Calculated properties

Compound	Symmetry	Theory	Computed band gap [eV]
Rb6Si2O7	P21/c	HSE06 hybrid DFT	4.8